Within r2SCAN, SrAsF5 (Pbcm) is found to have a unit cell volume of 415.0 Å³ and a number of formula units Z of 4.
Within r2SCAN, ordered Mg0.8Zn0.2Y (P4/mmm) is found to have a unit cell volume (10 atoms) of 266.7 Å³.